Simulation summary

PET-OMat-S (machine-learned potential) run on trigonal CsRbCaFeH₆ in P3m1, #156 finished: unit cell volume = 192.4 Å³, number of atoms in the cell = 10
DFT-HSE06 run on Ba2NiSbO6 in Fm-3m finished: cell volume V = 510.7 Å³, number of formula units Z = 4
DFT-r2SCAN run on γ′-Fe₄N finished: unit cell volume (5 atoms) = 54.50 Å³
DFT-r2SCAN run on orthorhombic La₃SnN₂ in Pmmn, #59 finished: volume of the unit cell (Z = 2) = 305.2 Å³
r2SCAN+U run on triclinic Co₃Mn₃W₂O₁₂ in P1, #1 finished: unit-cell volume (Z = 1) = 222.2 Å³, volume per atom = 11.11 Å³
DFT-PBE run on cubic KNa₂Bi in Fm3̄m, #225 finished: cell volume = 505.6 Å³, number of atoms in the cell = 16
MACE-MPA-0 (machine-learned potential) run on trigonal Sr₂CoZnO₂S₂ in P3m1, #156 finished: cell volume V (Z = 1) = 154.0 Å³
DFT-r2SCAN run on MgAg6Sb in P4/mmm finished: conventional cell volume = 147.4 Å³, number of atoms in the cell = 8, volume per atom = 18.43 Å³
DFT-r2SCAN run on monoclinic TcNi₂B₂ in C2/m, #12 finished: cell volume = 182.8 Å³, number of atoms in the cell = 20, volume per atom = 9.140 Å³
DFT-PBEsol run on orthorhombic In₄Te₃ in Pnnm, #58 finished: conventional cell volume (28 atoms) = 870.8 Å³
r2SCAN+rVV10 run on orthorhombic Y₂NbS₅ in Pnma, #62 finished: conventional cell volume (Z = 4) = 626.6 Å³, volume per atom = 19.58 Å³
DFT-r2SCAN run on La3ZnO6 in Cmc21 finished: cell volume V = 637.6 Å³, number of atoms in the cell = 40
DFT-PBE run on rhombohedral VWCS in R3m, #160 finished: unit cell volume (hexagonal axes, Z = 3) = 148.5 Å³, volume per atom = 12.37 Å³
EAM (force field) run on Ta2WCo9 in R3m finished: cell volume (hexagonal axes, Z = 3) = 440.0 Å³
DFT-PBEsol run on cubic Na₂MoO₄ finished: conventional cell volume = 752.1 Å³, number of formula units Z = 8, volume per atom = 13.43 Å³
vdW-DF3-opt1 run on cubic YNbO₄ in F4̄3m, #216 finished: cell volume V (24 atoms) = 768.4 Å³